Calculated properties

formula; symmetry; theory; unit cell volume [Å³]; number of atoms in the cell
triclinic KBa2Bi5O12; P1, no. 1; r²SCAN; 328.8; 20